{"compound": "tetragonal Pt4Au5P", "space_group": "P-42m", "method": "r2SCAN", "atomic volume [Å3/atom]": 16.7}
{"compound": "tetragonal Sr4MgFe2O6S2", "space_group": "P-4m2", "method": "r2SCAN shifted to the HSE06 gap", "long-wavelength index of refraction": 2.04, "ε_inf": 4.15, "n(589 nm)": 2.11, "birefringence in the long-wavelength limit": 0.085, "birefringence (λ = 589 nm)": 0.116, "Abbe number (νd)": 19}
{"compound": "CdTe", "space_group": "F-43m", "system": "Ar migration by the interstitial mechanism, zinc-blende, charge 0", "method": "HSE06", "3D migration barrier [eV]": 0.85}
{"compound": "(Sr0.1Ca0.9)2CuO3", "space_group": "Immm", "system": "disordered solid solution", "method": "r2SCAN", "site-averaged size of the atomic-sphere spin moment on copper [Bohr magnetons]": 0.48, "site-averaged size of the atomic-sphere spin moment on oxygen [Bohr magnetons]": 0.05}
{"compound": "monoclinic MgSb2Te4", "space_group": "C2/m", "method": "r2SCAN+rVV10", "elastic stiffness C44 [GPa]": 28.0, "elastic stiffness C55 [GPa]": 21.8, "elastic stiffness C66 [GPa]": 13.6, "elastic stiffness C15 [GPa]": -7.3, "elastic stiffness C25 [GPa]": 1.9, "elastic stiffness C35 [GPa]": -2.2}
{"compound": "CaF2-type NiSi2", "system": "at 600 K", "method": "r2SCAN", "size of cubic forces relative to harmonic forces in per cent for classical thermal motion": 22, "four-phonon scattering as a percentage of all scattering of heat-carrying phonons": 12, "percentage of lattice thermal conductivity from wave-like tunnelling": 2}
{"compound": "monoclinic C5RuSe5", "space_group": "C2/c", "system": "at 8 GPa", "method": "HSE06", "computed smallest direct gap [eV]": 1.142, "harmonic average of the effective mass of holes over crystal directions [m0]": 0.842}
{"compound": "tetragonal SrAu2Bi2", "space_group": "I4/mmm", "method": "r2SCAN+rVV10", "C_abs/V of a small sphere in water (400–700 nm) [μm²/μm³]": 19, "C_abs/V of a small sphere in water (700–1350 nm) [μm²/μm³]": 5.0}